DFT results

Crystal; Method; Remark; Result
filled skutterudite P12Ru4Sr; DFT (r2SCAN); -; "states at the Fermi level per eV per atom of its element (Sr 4d) 0.11; states at the Fermi level per eV per atom of its element (Ru 4d) 0.39; states at the Fermi level per eV per atom of its element (P 3p) 0.14"
melt-quenched amorphous Hf-doped Ta2O5 (14 cation % Hf); r²SCAN+rVV10; a learned potential made the glass; "density 7.442 g/cm³; Young's modulus 91.895 GPa; mean coordination of the cations 5.707; mean bond length 1.976 Å; formation energy -3.099 eV/atom"